DFT results

| Compound | Symmetry | Functional | Result |
|---|---|---|---|
| ZnTi2GeS6 | Imma | r²SCAN+rVV10 | cell volume V 1541 Å³; number of formula units Z 8; volume per atom 19.26 Å³ |
| Sc2Se3 | P21/m, no. 11 | PET-OMAD-S (machine-learned potential) | unit cell volume 236.8 Å³; number of formula units Z 2; volume per atom 23.68 Å³ |
| TiWMoOs | F-43m, no. 216 | r2SCAN meta-GGA | conventional cell volume 242.9 Å³; number of atoms in the cell 16 |
| Nd2Rh2Pd4B | P4/mmm, no. 123 | r2SCAN meta-GGA | cell volume V (9 atoms) 150.2 Å³ |